| Crystal | Symmetry | System | Functional | Remark | Result |
|---|---|---|---|---|---|
| Heusler TiCo$_{2}$Ge | - | under biaxial strain of +1% in the (110) plane | DFT (LDA) | - | DOS within ~0.2 eV of E$_{F}$ 0.897 states/eV per atom; mean Fermi speed 1.845 10⁵ m/s; spin polarisation in the vicinity of the Fermi level -16.09 %; maximum atom-resolved spin moment 0.726 μ_B; strain energy E$_{s}$ 2.424 meV per atom; half-trace of the in-plane stress tensor (compression negative) 3.293 GPa |
| SrMg$_{2}$Bi$_{2}$ | P$\bar{3}$m1 | - | PET-OMAD-S (machine-learned potential) | without LO-TO splitting | highest phonon wavenumber at q = 0 (without LO–TO splitting) 222 1/cm |
| Cs4HgCl6 | P4/mnc | - | r2SCAN+rVV10 | - | calculated smallest direct band-gap energy E$_{g}$,dir 3.33 eV; calculated band gap including spin-orbit coupling 3.25 eV |
| chalcopyrite BeSiP$_{2}$ | - | interstitial Be (Be$_{\mathrm{i}}$) | r2SCAN with HSE06 band edges | - | (2+/+) level relative to the valence band maximum 1.20 eV; (2+/+) level's depth below the conduction band minimum 0.68 eV; (+/0) level relative to the valence band maximum 1.56 eV; (+/0) level's depth below the conduction band minimum 0.31 eV |